Mg3Si(BO3)2(CO3)2 (R-3) by DFT (r2SCAN) → unit cell volume (hexagonal axes, Z = 3) 522.6 Å³, volume per atom 8.710 Å³
Co₅FeGa₂ (I4/mmm) by DFT (r2SCAN) → unit cell volume (16 atoms) 185.3 Å³, volume per atom 11.58 Å³
silver chromium diselenide (R3m) by DFT (r2SCAN) → unit cell volume (hexagonal axes, 12 atoms) 254.3 Å³
InPt₅Si (P4/mmm) by DFT (LDA) → unit cell volume (Z = 1) 108.3 Å³
NbPd5Pt6 (Immm) by DFT (r2SCAN) → unit cell volume 365.3 Å³, number of formula units Z 2
AcBrMgSn (R-3m) by HSE06+D3(BJ) → unit cell volume (hexagonal axes) 749.5 Å³, number of formula units Z 6, volume per atom 31.23 Å³
Al₃InNSb₃ (Pmm2) by SOGGA11 → unit cell volume 192.6 Å³, number of formula units Z 1, volume per atom 24.08 Å³
AlGaPt (P4/mbm) by DFT (r2SCAN) → unit cell volume 203.4 Å³, number of formula units Z 4